1. YbBi2O4Cl (P4/mmm): MACE-MPA-0 (machine-learned potential) unit cell volume 141.7 Å³, number of formula units Z 1
2. Ag2HgSn (F-43m): PBEsol volume of the conventional unit cell 323.6 Å³, number of atoms in the cell 16
3. Na3La2NpS6 (C2/m): r2SCAN+rVV10 unit cell volume (Z = 2) 590.9 Å³
4. K3Tl(TeO3)2 (P-3): HSE06 unit cell volume (Z = 1) 254.2 Å³
5. MgFe2B2 (I4/mmm): SevenNet-l3i5 (machine-learned potential) cell volume V (10 atoms) 103.2 Å³
6. Ni5B3 (P4/ncc): r2SCAN volume of the conventional unit cell 293.4 Å³, number of formula units Z 4
7. In5Ga3As8 (C2/m): SevenNet-0 (machine-learned potential) cell volume 704.3 Å³, number of atoms in the cell 32, volume per atom 22.01 Å³
8. LiSr2NSe (P4/mmm): SevenNet-l3i5 (machine-learned potential) volume of the conventional unit cell 111.7 Å³, number of atoms in the cell 5
9. Al3PAs2 (P3m1): HSE06 volume of the unit cell (Z = 2) 264.5 Å³
10. OsGa2 (I4/mmm): r2SCAN cell volume 84.42 Å³, number of atoms in the cell 6
11. Cs2CdF4 (I4/mmm): r2SCAN unit-cell volume 295.5 Å³, number of formula units Z 2, volume per atom 21.11 Å³
12. KOsAlH6 (P312): PBEsol conventional cell volume (9 atoms) 103.0 Å³, volume per atom 11.45 Å³
13. HfIrGe (P-6m2): PBEsol unit-cell volume (Z = 1) 48.53 Å³
14. SrAs (C2/m): r2SCAN cell volume V (16 atoms) 539.0 Å³
15. alpha-Ti (P63/mmc): PBEsol cell volume (2 atoms) 33.27 Å³
16. HgAsNI2 (Amm2): LDA cell volume (Z = 2) 293.6 Å³
17. cubic perovskite TlNiF3 (Pm-3m): r2SCAN (remark: not the ground state) unit-cell volume 68.32 Å³, number of formula units Z 1, volume per atom 13.66 Å³
18. LaPt2Ag3 (P6/mmm): SevenNet-l3i5 (machine-learned potential) cell volume 123.3 Å³, number of formula units Z 1
19. monoclinic HfO2 (P21/c): MACE-MPA-0 (machine-learned potential) volume of the unit cell 141.0 Å³, number of formula units Z 4
20. hexagonal Dy2O3: r2SCAN unit cell volume 67.83 Å³, number of atoms in the cell 5
21. Ti6AgSe8 (R-3): HSE06 unit cell volume (hexagonal axes) 976.7 Å³, number of formula units Z 3
22. ZnNiGe2O6 (C2/c): r2SCAN+U unit cell volume 438.4 Å³, number of atoms in the cell 40
23. Ba3As (R-3m): r2SCAN volume of the unit cell (hexagonal axes) 703.3 Å³, number of formula units Z 3
24. CdHgTeSe (Cm): PBEsol volume of the conventional unit cell (16 atoms) 500.3 Å³
25. CrNi6Si (P4/mmm): MS0 (remark: doubtful) unit-cell volume (Z = 1) 84.61 Å³
26. AlBN2 (P-6m2): rev-vdW-DF2 volume of the conventional unit cell 49.42 Å³, number of atoms in the cell 4, volume per atom 12.35 Å³
27. NiCu2Al (F-43m): RPBE volume of the unit cell 199.6 Å³, number of atoms in the cell 16
28. BaSI (Immm): PET-MAD-S 1.6 (machine-learned potential) unit cell volume 480.5 Å³, number of atoms in the cell 12
29. LuCo(CO3)2 (R-3): r2SCAN+U unit cell volume (hexagonal axes, Z = 3) 321.6 Å³, volume per atom 10.72 Å³
30. Ag3AuI4 (P-42m): r2SCAN+D4 conventional cell volume 249.8 Å³, number of atoms in the cell 8
31. rock salt SrSe (Fm-3m): PBEsol conventional cell volume (8 atoms) 238.8 Å³
32. CuMnVO4 (Cmcm): r2SCAN+U unit-cell volume 325.6 Å³, number of atoms in the cell 28